When BaLaAuTeSe2 (No. 63) is calculated with r2SCAN+rVV10, the modulus of the lanthanum nuclear quadrupole coupling e²Qq/h is 18.3 MHz, the highest nuclear quadrupole resonance frequency of lanthanum is 3.78 MHz, the Vzz at the Te nucleus is -24.1 ×10²¹ V/m², the Te-site field-gradient asymmetry parameter is 0.40, the Vzz at the Se nucleus is 20.4 ×10²¹ V/m² and the Se-site field-gradient asymmetry parameter is 0.07.
We ran r2SCAN+rVV10 on C12H12CuN2O6S (C2/c) and found that its modulus of the copper nuclear quadrupole coupling e²Qq/h is 63.2 MHz, its highest nuclear quadrupole resonance frequency of copper is 31.6 MHz, its Vzz at the S nucleus is -2.04 ×10²¹ V/m², its S-site field-gradient asymmetry parameter is 0.83, its modulus of the sulfur nuclear quadrupole coupling e²Qq/h is 3.42 MHz and its highest nuclear quadrupole resonance frequency of sulfur is 1.90 MHz.
We ran r2SCAN on NaAlGe2O6 (C2/c) and found that its modulus of the aluminum nuclear quadrupole coupling e²Qq/h is 5.68 MHz, its highest nuclear quadrupole resonance frequency of aluminum is 1.66 MHz, its Vzz at the Ge nucleus is -4.47 ×10²¹ V/m², its Ge-site field-gradient asymmetry parameter is 0.13, its modulus of the germanium nuclear quadrupole coupling e²Qq/h is 21.2 MHz and its highest nuclear quadrupole resonance frequency of germanium is 3.53 MHz.
We ran r2SCAN on La2RuIrB2N2 (No. 115) and found that its modulus of the ruthenium nuclear quadrupole coupling e²Qq/h is 159 MHz and its highest nuclear quadrupole resonance frequency of ruthenium is 47.7 MHz.
When Hf2TiNi4Ge4 (No. 71) is calculated with r2SCAN, the modulus of the titanium nuclear quadrupole coupling e²Qq/h is 6.17 MHz, the highest nuclear quadrupole resonance frequency of titanium is 1.26 MHz, the Vzz at the Ni nucleus is 1.43 ×10²¹ V/m², the Ni-site field-gradient asymmetry parameter is 0.89, the modulus of the nickel nuclear quadrupole coupling e²Qq/h is 5.60 MHz and the highest nuclear quadrupole resonance frequency of nickel is 3.14 MHz.
We ran r2SCAN+rVV10 on CsRbGeBr4 (No. 107) and found that its modulus of the rubidium nuclear quadrupole coupling e²Qq/h is 4.61 MHz, its highest nuclear quadrupole resonance frequency of rubidium is 2.31 MHz, its Vzz at the Ge nucleus is 0.64 ×10²¹ V/m², its Ge-site field-gradient asymmetry parameter is 0.00, its modulus of the germanium nuclear quadrupole coupling e²Qq/h is 3.04 MHz and its highest nuclear quadrupole resonance frequency of germanium is 0.506 MHz.
When La2ScGaO6 (No. 14) is calculated with r2SCAN, the modulus of the scandium nuclear quadrupole coupling e²Qq/h is 2.78 MHz, the highest nuclear quadrupole resonance frequency of scandium is 0.571 MHz, the Vzz at the Ga nucleus is -0.75 ×10²¹ V/m², the Ga-site field-gradient asymmetry parameter is 0.39, the modulus of the gallium nuclear quadrupole coupling e²Qq/h is 3.11 MHz and the highest nuclear quadrupole resonance frequency of gallium is 1.59 MHz.
When BaPd4In6 (No. 121) is calculated with r2SCAN, the modulus of the palladium nuclear quadrupole coupling e²Qq/h is 71.4 MHz and the highest nuclear quadrupole resonance frequency of palladium is 20.7 MHz.
When BaNb2O6 (No. 55) is calculated with r2SCAN, the modulus of the niobium nuclear quadrupole coupling e²Qq/h is 52.2 MHz and the highest nuclear quadrupole resonance frequency of niobium is 8.16 MHz.
When CsNaTiSe3 (No. 63) is calculated with r2SCAN+rVV10, the modulus of the sodium nuclear quadrupole coupling e²Qq/h is 0.899 MHz, the highest nuclear quadrupole resonance frequency of sodium is 0.484 MHz, the Vzz at the Ti nucleus is 0.79 ×10²¹ V/m², the Ti-site field-gradient asymmetry parameter is 0.65, the modulus of the titanium nuclear quadrupole coupling e²Qq/h is 4.73 MHz and the highest nuclear quadrupole resonance frequency of titanium is 0.970 MHz.
When HfTi2Si2 (No. 127) is calculated with r2SCAN, the modulus of the titanium nuclear quadrupole coupling e²Qq/h is 3.57 MHz, the highest nuclear quadrupole resonance frequency of titanium is 0.754 MHz, the Vzz at the Si nucleus is -2.13 ×10²¹ V/m² and the Si-site field-gradient asymmetry parameter is 0.07.
When HfZrPt (No. 62) is calculated with r2SCAN, the modulus of the zirconium nuclear quadrupole coupling e²Qq/h is 22.8 MHz and the highest nuclear quadrupole resonance frequency of zirconium is 6.85 MHz.
We ran r2SCAN on LaNiGa3 (No. 119) and found that its modulus of the nickel nuclear quadrupole coupling e²Qq/h is 3.41 MHz and its highest nuclear quadrupole resonance frequency of nickel is 1.71 MHz.
When CaNi2SiAs (No. 107) is calculated with r2SCAN, the modulus of the arsenic nuclear quadrupole coupling e²Qq/h is 75.1 MHz and the highest nuclear quadrupole resonance frequency of arsenic is 37.5 MHz.
When Pd2CuAl (No. 123) is calculated with r2SCAN, the modulus of the copper nuclear quadrupole coupling e²Qq/h is 6.00 MHz, the highest nuclear quadrupole resonance frequency of copper is 3.00 MHz, the Vzz at the Al nucleus is 0.17 ×10²¹ V/m², the Al-site field-gradient asymmetry parameter is 0.00, the modulus of the aluminum nuclear quadrupole coupling e²Qq/h is 0.617 MHz and the highest nuclear quadrupole resonance frequency of aluminum is 0.185 MHz.
We ran r2SCAN on Mg4InBi (No. 123) and found that its modulus of the indium nuclear quadrupole coupling e²Qq/h is 39.4 MHz, its highest nuclear quadrupole resonance frequency of indium is 6.57 MHz, its Vzz at the Bi nucleus is 3.39 ×10²¹ V/m², its Bi-site field-gradient asymmetry parameter is 0.00, its modulus of the bismuth nuclear quadrupole coupling e²Qq/h is 34.6 MHz and its highest nuclear quadrupole resonance frequency of bismuth is 5.77 MHz.